{"compound": "AlSbO₃", "space_group": "R3̄, no. 148", "method": "r2SCAN+rVV10", "unit cell volume (hexagonal axes, 30 atoms) [Å³]": 416.7}
{"compound": "Zn₃Pt₂IrLa₃", "space_group": "P6̄2m, no. 189", "method": "DFT (r2SCAN)", "unit cell volume (9 atoms) [Å³]": 194.2}
{"compound": "Ni₃Sc₇", "space_group": "P6₃mc, no. 186", "method": "DFT (r2SCAN)", "unit cell volume [Å³]": 398.8, "number of atoms in the cell": 20}
{"compound": "hexagonal ReB2", "space_group": "P63/mmc", "method": "DFT (r2SCAN)", "unit cell volume [Å³]": 54.45, "number of atoms in the cell": 6, "volume per atom [Å³]": 9.076}
{"compound": "hcp cobalt metal", "space_group": "P6₃/mmc, no. 194", "method": "DFT (PBEsol)", "unit cell volume (2 atoms) [Å³]": 20.74}
{"compound": "Al₃CdSr", "space_group": "I4mm, no. 107", "method": "DFT (r2SCAN)", "unit cell volume (10 atoms) [Å³]": 228.1}
{"compound": "VPdO₂", "space_group": "R3̄m, no. 166", "method": "DFT (r2SCAN)", "unit cell volume (hexagonal axes) [Å³]": 135.8, "number of formula units Z": 3}
{"compound": "Hf4Zr2AlAs2", "space_group": "Amm2", "method": "hybrid DFT (HSE06)", "unit cell volume [Å³]": 356.0, "number of formula units Z": 2}
{"compound": "Ta₃HfC₄", "space_group": "R3̄m, no. 166", "method": "DFT (r2SCAN)", "unit cell volume (hexagonal axes, 24 atoms) [Å³]": 273.8, "volume per atom [Å³]": 11.41}
{"compound": "Co2Ga3", "space_group": "P-3m1", "method": "SevenNet-l3i5 (machine-learned potential)", "unit cell volume [Å³]": 69.65, "number of atoms in the cell": 5}
{"compound": "Li₂SO₄·H₂O", "space_group": "P2₁, no. 4", "method": "revPBE", "unit cell volume (Z = 2) [Å³]": 229.2}
{"compound": "Ta₂HfC₃", "space_group": "I4/mmm, no. 139", "method": "DFT (PBE)", "unit cell volume [Å³]": 139.2, "number of atoms in the cell": 12}
{"compound": "Ta3AlC2", "space_group": "P63/mmc", "method": "PET-MAD-S 1.6 (machine-learned potential)", "unit cell volume [Å³]": 157.8, "number of formula units Z": 2}
{"compound": "Rb2Zr3Se5", "space_group": "P-3m1", "method": "r2SCAN+rVV10", "unit cell volume [Å³]": 254.0, "number of formula units Z": 1}
{"compound": "alpha-zirconium tungstate", "method": "hybrid DFT (HSE06)", "unit cell volume (44 atoms) [Å³]": 775.7}
{"compound": "GaTeI", "space_group": "P1̄, no. 2", "method": "PET-OMat-S+D3(BJ) (machine-learned potential)", "unit cell volume (Z = 2) [Å³]": 207.3}